Simulation summary

Crystal  Space group  Case  Functional  Remark  Result
Al$_2$InSb$_3$  Cc  In vacancy (VIn)  r2SCAN+rVV10 with HSE06 band edges  -  unpaired electron count at charge +1 0.00; unpaired electron count at charge -1 0.00; unpaired electron count at charge -2 1; unpaired electron count at charge -3 0.00
MoNb$_2$O$_8$  P1  antisite Nb on the Mo sublattice (NbMo)  r2SCAN with HSE06 band edges  -  unpaired electron count at charge +2 1; unpaired electron count at charge +1 0.00; unpaired electron count at charge -1 0.00
high-temperature barium metagermanate  -  K substitutional on Ba (KBa)  r2SCAN with HSE06 band edges  -  unpaired electron count at charge +1 0.00; unpaired electron count at charge 0 1; unpaired electron count at charge -1 0.00
maricite-type AgMgO$_4$V  -  H at an interstitial site (H$_\text{i}$)  r2SCAN with HSE06 band edges  -  unpaired electron count at charge +1 0.00; unpaired electron count at charge 0 1; unpaired electron count at charge -1 0.00
BiBO$_3$ (bismuth orthoborate)  P2$_1$/c  C substitutional on O (CO), 4e site (0.43, 0.61, 0.33)  r2SCAN with HSE06 band edges  further charges may be stable  unpaired electron count at charge +3 1; unpaired electron count at charge +2 0.00; unpaired electron count at charge +1 1; unpaired electron count at charge 0 0.00; unpaired electron count at charge -2 0.00
Bi$_2$O$_6$Sr  P$\bar{3}$1m  O vacancy (VO)  r2SCAN with HSE06 band edges  -  unpaired electron count at charge +2 0.00; unpaired electron count at charge +1 1; unpaired electron count at charge 0 0.00
tetragonal perovskite barium metatitanate  -  Fe substitutional on Ba (FeBa)  r2SCAN with HSE06 band edges  By its imaginary polar vibration the perfect crystal would distort at 0 K, and these numbers are for the undistorted form  unpaired electron count at charge +2 4; unpaired electron count at charge +1 3; unpaired electron count at charge 0 4
CaMgSe$_2$  R$\bar{3}$m  Li substitutional on Ca (LiCa)  r2SCAN with HSE06 band edges  further charges may be stable  unpaired electron count at charge 0 1; unpaired electron count at charge -1 0.00
Li$_4$NbO$_{12}$Ta$_3$  R3  Li vacancy (VLi), crystallographic site 3a located at 0, 0, 0.5  r2SCAN with HSE06 band edges  -  unpaired electron count at charge +1 0.00; unpaired electron count at charge 0 1; unpaired electron count at charge -1 0.00
Ag$_2$AlGaO$_4$  P$\bar{3}$m1  N substitutional on O (NO), 2d (1/3, 2/3, z) with z = 0.08  r2SCAN with HSE06 band edges  further charges may be stable  unpaired electron count at charge 0 1; unpaired electron count at charge -1 0.00
MgN$_2$Zr  I4$_1$/amd  Ni substitutional on Zr (NiZr)  r2SCAN with HSE06 band edges  further charges may be stable  unpaired electron count at charge 0 0.00; unpaired electron count at charge -1 1; unpaired electron count at charge -2 2
Ga$_4$S$_7$Sn  Pc  N substitutional on S (NS), crystallographic site 2a located at 0.22, 0.24, 0.93  r2SCAN with HSE06 band edges  further charges may be stable  unpaired electron count at charge 0 1; unpaired electron count at charge -1 0.00
CaV$_2$O$_6$ (calcium metavanadate)  C2/m  F substitutional on O (F$_\text{O}$), lattice site 4i, frac. coords [0.09, 0, 0.73]  r2SCAN with HSE06 band edges  further charges may be stable  unpaired electron count at charge +1 0.00; unpaired electron count at charge 0 1
Rb$_2$S$_4$SrTh  P2/m  La substitutional on Sr (LaSr)  r2SCAN+rVV10 with HSE06 band edges  further charges may be stable  unpaired electron count at charge +1 0.00; unpaired electron count at charge 0 1
Al$_3$As$_5$Ba$_3$  R$\bar{3}$c  Al self-interstitial (Al$_\text{i}$)  r2SCAN+rVV10 with HSE06 band edges  -  unpaired electron count at charge +3 0.00; unpaired electron count at charge +2 1; unpaired electron count at charge +1 0.00; unpaired electron count at charge 0 1
GaS$_5$ScSr$_2$  Cmc2$_1$  N substitutional on S (NS), crystallographic site 4a located at 0, 0.05, 0.64  r2SCAN with HSE06 band edges  -  unpaired electron count at charge 0 1; unpaired electron count at charge -1 0.00
H-type lanthanum pyrosilicate  -  Al substitutional on Si (AlSi), lattice site 2i, frac. coords [0.16, 0.19, 0.41]  r2SCAN with HSE06 band edges  -  unpaired electron count at charge +1 0.00; unpaired electron count at charge 0 1; unpaired electron count at charge -1 0.00
4BS (pentalead tetraoxide sulphate)  -  Li substitutional on Pb (LiPb), 4e site (0.38, 0.06, 0.62)  r2SCAN with HSE06 band edges  further charges may be stable  unpaired electron count at charge 0 1; unpaired electron count at charge -1 0.00
wadsleyite (dimagnesium silicate)  Imma  Mg vacancy (VMg), crystallographic site 4a located at 0, 0, 0  r2SCAN with HSE06 band edges  further charges may be stable  unpaired electron count at charge -1 1; unpaired electron count at charge -2 0.00
Ga3AlO6  P-1  Mg on Al's site  r2SCAN with HSE06 band edges  further charges may be stable  unpaired electron count at charge 0 1; unpaired electron count at charge -1 0.00
CdI2-type hafnium(IV) sulfide  -  Mo substitutional on Hf (MoHf)  r2SCAN+rVV10 with HSE06 band edges  further charges may be stable  unpaired electron count at charge +2 0.00; unpaired electron count at charge +1 1; unpaired electron count at charge 0 2; unpaired electron count at charge -1 1
ThOSe (thorium oxide selenide)  P4/nmm  Nb substitutional on Th (NbTh)  r2SCAN with HSE06 band edges  -  unpaired electron count at charge +1 0.00; unpaired electron count at charge 0 1; unpaired electron count at charge -1 2
Mg$_2$SSe  P3m1  Al substitutional on Mg (AlMg), Wyckoff site 1b, x = 1/3, y = 2/3, z = 0.48  r2SCAN with HSE06 band edges  further charges may be stable  unpaired electron count at charge +1 0.00; unpaired electron count at charge 0 1
Hf$_7$O$_{16}$Zr  P$\bar{1}$  O self-interstitial (O$_\text{i}$)  r2SCAN with HSE06 band edges  -  unpaired electron count at charge +2 0.00; unpaired electron count at charge +1 1; unpaired electron count at charge 0 0.00; unpaired electron count at charge -2 0.00
Cd$_4$MgTe$_5$  R3m  Cd vacancy (VCd), crystallographic site 3a located at 0, 0, 0.2  r2SCAN+rVV10 with HSE06 band edges  -  unpaired electron count at charge +2 0.00; unpaired electron count at charge 0 0.00; unpaired electron count at charge -1 1; unpaired electron count at charge -2 0.00
LiTaF6  R-3  F vacancy  r2SCAN with HSE06 band edges  -  unpaired electron count at charge +1 0.00; unpaired electron count at charge 0 1
Ba$_4$O$_{10}$Zr$_3$  I4/mmm  Zr vacancy (VZr), 4e site (0, 0, 0.14)  r2SCAN with HSE06 band edges  further charges may be stable  unpaired electron count at charge 0 0.00; unpaired electron count at charge -2 0.00; unpaired electron count at charge -3 1; unpaired electron count at charge -4 0.00
delafossite copper indium oxide  -  O self-interstitial (O$_\text{i}$)  r2SCAN with HSE06 band edges  -  unpaired electron count at charge +1 1; unpaired electron count at charge 0 2
Al$_2$Ge$_2$O$_7$  C2/c  Cl substitutional on O (ClO), 4e site (0, 0.67, 0.25)  r2SCAN with HSE06 band edges  -  unpaired electron count at charge +1 0.00; unpaired electron count at charge 0 1; unpaired electron count at charge -1 0.00
Br$_6$CaLiY  P$\bar{3}$1c  antisite Ca on the Y sublattice (CaY)  r2SCAN+rVV10 with HSE06 band edges  further charges may be stable  unpaired electron count at charge 0 1; unpaired electron count at charge -1 0.00
Cd4SeS3  Pmn21  Fe on Cd's site, site 4b at 0.24 0.66 0.98  r2SCAN+rVV10 with HSE06 band edges  -  unpaired electron count at charge +1 5; unpaired electron count at charge 0 4
θ-Al2O3  C2/m  Cl on O's site, site 4i at 0.16 0 0.61  r2SCAN with HSE06 band edges  further charges may be stable  unpaired electron count at charge +1 0.00; unpaired electron count at charge 0 1